DFT results

compound & space group & system & theory & mean in-plane tensile surface stress [N/m] \\
\hline
orthorhombic vanadium chromium aluminum boride (VCr2AlB4) & Pmmm, #47 & (001)-oriented surface, a half layer of Al termination above Cr & r²SCAN & 0.8 \\
tetragonal LaPdSiN & P4/nmm, #129 & (111)-oriented surface, Si termination above LaN & r²SCAN & 1.2 \\
cubic Ta-W compound TaW & Pm-3m, #221 & (111)-oriented surface, a half layer of W termination above Ta & r²SCAN & 2.5 \\
YSe2 & P21/c & (100) surface, ending in Se over Y & r²SCAN & 2.3 \\